First-principles data

Compound & Symmetry & Functional & Remark & B/G & Speed of longitudinal sound waves [km/s] & Speed of sound (transverse waves) [km/s] & Average acoustic velocity [km/s] & θ$_{Debye}$ [K] & Minimum lattice thermal conductivity [W/m-K] \\
\hline
NiRh$_4$ & I4/m & r2SCAN & metallic, and in good metals electrons carry most of the heat & 1.93 & 6.08 & 3.37 & 3.75 & 472 & 1.3 \\
Pd$_5$Cu & C2/m & r2SCAN & metallic, and in good metals electrons carry most of the heat & 3.24 & 4.72 & 2.21 & 2.49 & 304 & 0.86 \\
Cu$_2$ZrTe$_2$S & C2/m & r2SCAN & - & 2.08 & 3.64 & 1.97 & 2.20 & 228 & 0.51 \\
Sc$_3$IrSi$_3$ & Pnma & r2SCAN & metallic, and in good metals electrons carry most of the heat & 1.55 & 6.62 & 3.90 & 4.32 & 500 & 1.2 \\
SrCu3Mn4O12 & Im-3 & r²SCAN+U & - & 1.65 & 8.00 & 4.63 & 5.14 & 722 & 2.1 \\
Ti10CrBi4Sb & I422 & r2SCAN & metallic, and in good metals electrons carry most of the heat & 1.85 & 4.69 & 2.63 & 2.92 & 326 & 0.77 \\
BaCu$_6$P$_4$ & I4/mmm & r2SCAN & metallic, and in good metals electrons carry most of the heat & 2.31 & 4.92 & 2.58 & 2.88 & 340 & 0.88 \\
TaNi$_2$Te$_2$S & P2$_1$/m & r²SCAN+rVV10 & metallic, and in good metals electrons carry most of the heat & 1.74 & 3.05 & 1.74 & 1.93 & 208 & 0.47 \\
CuMnNbS$_4$ & Imma & r2SCAN & metallic, and in good metals electrons carry most of the heat & 2.53 & 5.31 & 2.70 & 3.03 & 341 & 0.85 \\
CuInGa$_4$Se$_8$ & P$\bar{4}$2m & r²SCAN+rVV10 & - & 1.86 & 3.89 & 2.18 & 2.42 & 250 & 0.55 \\
Ca2Ni5Ga4 & Fmmm & r2SCAN & metallic, and in good metals electrons carry most of the heat & 2.18 & 5.11 & 2.73 & 3.05 & 360 & 0.93 \\
Hf$_4$C$_2$O & C2/m & r2SCAN & metallic, and in good metals electrons carry most of the heat & 1.59 & 5.25 & 3.07 & 3.40 & 422 & 1.1 \\
YMnGaO$_5$ & Pbam & r²SCAN+U & - & 1.99 & 7.51 & 4.12 & 4.59 & 616 & 1.8 \\
Y$_2$RhIrZn & Imm2 & r2SCAN & metallic, and in good metals electrons carry most of the heat & 3.06 & 4.40 & 2.10 & 2.36 & 260 & 0.65 \\
CrZn$_7$ & Fm$\bar{3}$m & r2SCAN & metallic, and in good metals electrons carry most of the heat & 2.11 & 4.45 & 2.40 & 2.68 & 329 & 0.88 \\
PtS$_2$ & Pnma & r2SCAN & - & 1.97 & 4.37 & 2.41 & 2.68 & 301 & 0.73 \\
Co$_2$Ir & Cmcm & r2SCAN & metallic, and in good metals electrons carry most of the heat & 2.46 & 5.15 & 2.65 & 2.96 & 384 & 1.1 \\
HgUO$_4$ & Cmmm & r²SCAN+rVV10 & - & 3.39 & 3.61 & 1.66 & 1.87 & 225 & 0.63 \\
BaAgInSn$_2$ & I4mm & r2SCAN & metallic, and in good metals electrons carry most of the heat & 2.72 & 3.25 & 1.61 & 1.81 & 176 & 0.38 \\
MoPtSi & Pnma & r2SCAN & metallic, and in good metals electrons carry most of the heat & 2.55 & 5.56 & 2.82 & 3.16 & 387 & 1.1 \\
Sc3RhPdPtGa3 & P-6 & r2SCAN & metallic, and in good metals electrons carry most of the heat & 3.06 & 4.69 & 2.24 & 2.52 & 292 & 0.77 \\
Y$_4$B$_3$C$_4$ & P$\bar{1}$ & r2SCAN & metallic, and in good metals electrons carry most of the heat & 2.00 & 6.03 & 3.30 & 3.68 & 456 & 1.2 \\
Co$_2$ScSnO$_6$ & R3 & r²SCAN+U & - & 2.27 & 7.10 & 3.74 & 4.18 & 564 & 1.7 \\
BaCa2WN4 & Pmn21 & r2SCAN & - & 3.15 & 4.77 & 2.25 & 2.53 & 286 & 0.74 \\
BaCaF$_2$ & R$\bar{3}$m & r2SCAN & metallic, and in good metals electrons carry most of the heat & 2.16 & 4.39 & 2.35 & 2.62 & 263 & 0.57 \\
Ba2W2N5 & C2/m & r2SCAN & - & 2.00 & 4.71 & 2.58 & 2.87 & 334 & 0.83 \\
Nb$_2$W$_8$Mo & C2/m & r2SCAN & metallic, and in good metals electrons carry most of the heat & 2.12 & 5.34 & 2.87 & 3.21 & 377 & 0.96 \\
Bi$_2$O$_2$(SO$_4$) & C2/c & r2SCAN & - & 2.28 & 4.37 & 2.30 & 2.57 & 324 & 0.90 \\
V$_3$CrAl$_2$C$_2$ & P3m1 & r2SCAN & metallic, and in good metals electrons carry most of the heat & 1.26 & 8.38 & 5.21 & 5.74 & 752 & 2.0 \\
perovskite CrPuO$_3$ & - & r²SCAN+U & - & 2.02 & 5.71 & 3.12 & 3.48 & 459 & 1.3 \\
Y$_5$AuZn$_4$ & P4/mmm & r2SCAN & metallic, and in good metals electrons carry most of the heat & 1.83 & 4.28 & 2.40 & 2.68 & 281 & 0.63 \\
Sc$_4$Pt$_2$Ag & R$\bar{3}$m & r2SCAN & metallic, and in good metals electrons carry most of the heat & 3.49 & 4.34 & 1.98 & 2.23 & 244 & 0.63 \\